Calculated properties

compound  symmetry  theory  bulk interlayer spacing [Å]  shortest interlayer contact distance d_min [Å]
C20H16Cl2N2O4Zn2  P-1  r2SCAN+rVV10  3.19  2.38